Calculated properties

r2SCAN+rVV10 run on Sr6P2ON (C2/m) finished: volume = 24.7 Å³/atom
HSE06 run on AuCa3N (Pm-3m), +2.4% axial strain in the [001] direction finished: density of states within about 0.2 eV of the Fermi level = 0.445 states/eV per atom, energy relative to the unstrained cell = 3.453 meV/atom, uniaxial stress, positive in tension = 2.025 GPa
r2SCAN+rVV10 run on PbLu2S4 (Pnma) finished: net moment = 0.00 μB/atom
r2SCAN+U run on Cr2Sr2RbF11 (I4/mmm) finished: Curie Weiss temperature = -47 K
r2SCAN+rVV10 run on ErMg (110)/hexagonal C (0001) interface finished: work of separation = 0.98 J/m², shortest distance across = 2.48 Å, contact potential = -0.48 eV
r2SCAN+rVV10 shifted to the HSE06 gap run on Zn2O2F4 (Cm) finished: refractive index at 589 nm (at 35° from a) = 1.46, refractive index at 589 nm (at 30° from b) = 1.48, refractive index at 589 nm (at 19° from c) = 1.53
r2SCAN with HSE06 band edges run on bismuth orthoborate (P21/c), substitutional lead impurity at the bismuth site, under the most favorable growth conditions for the defect finished: formation energy with Fermi level at valence band top (charge 0) = 1.22 eV, formation energy with Fermi level at valence band top (charge -1) = 2.07 eV
r2SCAN run on AlNb3ZrN5 (Imm2) finished: density of states within about 0.2 eV of the Fermi level = 0.404 states/eV per atom
r2SCAN run on AuAg3Ca (I4mm) finished: states at the Fermi level per eV per atom of its element (Ca 3d) = 0.39, states at the Fermi level per eV per atom of its element (Ag 4d) = 0.047, states at the Fermi level per eV per atom of its element (Au 5d) = 0.054
r2SCAN run on MnP-type nickel germanide finished: percent change of axes for 1 percent of volume (a) = 0.19, percent change of axes for 1 percent of volume (b) = 0.35, percent change of axes for 1 percent of volume (c) = 0.46
r2SCAN shifted to the HSE06 gap run on Rb2BO3 (P63/mmc) finished: refractive index at 589 nm (across c) = 2.96, refractive index at 589 nm (along c) = 1.50
r2SCAN run on Mn4KAs3 (P4/mmm) finished: shear modulus = 19 GPa, Young's modulus = 49 GPa
r2SCAN run on Zn4Sc3Si2 (P-62m) finished: shear modulus = 77.9 GPa, Young's modulus = 186 GPa, Poisson ratio = 0.20, density = 5.09 g/cm³, hydrostatic bulk modulus = 102 GPa, universal anisotropy index = 0.21
r2SCAN run on In2GaPBi2 (I-4m2) finished: volume = 31.8 Å³/atom
r2SCAN+rVV10 run on Au2BaSiSe3S (P1), at 300 kelvin finished: lattice thermal conductivity = 1.0 W/(m K), isotopically pure lattice thermal conductivity = 1.0 W/(m K), lattice thermal conductivity in 100 nm grains = 0.84 W/(m K), lattice thermal diffusivity = 0.70 mm²/s, isochoric heat capacity = 1.47 MJ/(m³ K), heat capacity weighted anharmonic linewidth percent of frequency = 3.1
r2SCAN run on AlB2-type yttrium disilicide, Zn in dilute solid solution (remark: it replaces Si) finished: heat of solution at saturation = -0.39 eV, change of volume = 0.2 Å³ per solute atom, strongest binding with a neighbouring vacancy = -0.57 eV
r2SCAN+rVV10 run on RuNbTe4 (Pmn21) finished: plasma frequency = 1.78 eV, rms Fermi velocity = 2.56 ×10⁵ m/s, resistivity times mean free path = 45.0 ×10⁻¹⁶ Ω m², lowest plasma frequency = 1.01 eV, highest plasma frequency = 2.70 eV, resistivity times mean free path along best axis = 20.8 ×10⁻¹⁶ Ω m²
r2SCAN run on Cd3SSe2 (Imm2) finished: lowest optical phonon at the zone centre (negative if imaginary) = 42.22 cm⁻¹, mean lattice thermal conductivity at 300 K = 8.502 W/(m K), mean lattice thermal conductivity at 300 K with a single isotope of each element = 8.778 W/(m K)
EAM (force field) run on AlCu2Pt (P4/mmm) (remark: doubtful: it relaxed to a cell whose proportions differ from the given one's by over 8%) finished: elastic constant C44 = 62.22 GPa, Poisson's ratio (Hill average) = 0.369, longitudinal speed of sound in a polycrystal = 3.982 km/s, transverse speed of sound in a polycrystal = 1.814 km/s, elastic Debye temperature = 257.8 K
HSE06 run on gallium sesquisulfide (Imm2), gallium-site vacancy finished: transition level above valence band (-1/-3) = 1.69 eV, transition level below conduction band (-1/-3) = 0.89 eV
r2SCAN shifted to the HSE06 gap run on Cu2EuLiF8 (I422) finished: onset of direct absorption at 1 per μm = 4.17 eV, calculated onset above band gap = 0.01 eV, onset of direct absorption at 10 per μm = 4.19 eV, direct absorption at 589 nm = 0.00 per μm, efficiency of an ideal solar cell 0.5 μm thick by direct absorption = 0.0 %
r2SCAN+rVV10 run on Mg3P2O8 (011)/Sr3BiN (110) interface finished: work of separation = 0.977 J/m², shortest distance across = 1.97 Å, interface dipole = 1.22 eV
r2SCAN run on 4H-zinc(II) sulfide, -2.4% axial strain in the [11-20] direction finished: energy relative to the unstrained cell = 3.543 meV/atom, uniaxial stress, positive in tension = -2.430 GPa
r2SCAN+rVV10 run on Ni3Se2 (01-12)/CdGeAs2 (101) interface (remark: this method failed a lab check: work of separation) finished: work of separation = 0.98 J/m²
r2SCAN run on Ag5RuY6 (Cmmm) finished: resistivity times mean free path along worst axis = 17.2 ×10⁻¹⁶ Ω m²
HSE06 run on AgRhK2H6 (P-3m1) finished: calculated band gap = 3.17 eV
r2SCAN run on RbTaP2O8 (C2/m) finished: quadrupole coupling size (Ta) = 546 MHz, highest NQR line (Ta) = 109 MHz, field gradient Vzz (P) = -5.63 ×10²¹ V/m², field gradient's asymmetry (P) = 0.14
r2SCAN+rVV10 run on RuCdRbBr6 (C2) finished: field gradient Vzz (Cd) = 3.02 ×10²¹ V/m², field gradient's asymmetry (Cd) = 0.83, field gradient Vzz (Ru) = 16.5 ×10²¹ V/m², field gradient's asymmetry (Ru) = 0.22, quadrupole coupling size (Ru) = 183 MHz, highest NQR line (Ru) = 54.5 MHz
vdW-DF-cx run on Li4PoTe (P4/mmm) finished: volume = 24.7 Å³/atom
r2SCAN run on cubic Laves phase Ir2Y finished: interband ε2 (3 eV) = 16, interband ε2 (5 eV) = 5.9
DD-RSH-CAM run on CuC2N3 (Cmcm), +3.6% shear strain between [001] and [100] finished: calculated smallest direct gap = 4.908 eV, median energy of the optical transitions = 8.481 eV
PBEsol run on MgHgTeSe (R3m), temperature: 300 finished: lattice thermal conductivity along c at 300 K by the Boltzmann equation in PBEsol = 1.37 W/(m K)